At the r2SCAN with spin–orbit coupling level, LiCeCl5 in C2/c shows a valence spin splitting of 0.00 meV, a valence spin splitting coefficient α of 0.00 eV Å, a conduction spin splitting of 0.00 meV and a conduction spin splitting coefficient α of 0.00 eV Å.